Calculated properties

Task: estimate the RPBE result for the Ga3MgSc5 (10-10) surface (P63/mcm).
Answer: non-dissociative H2O adsorption energy with the RPBE functional -0.67 eV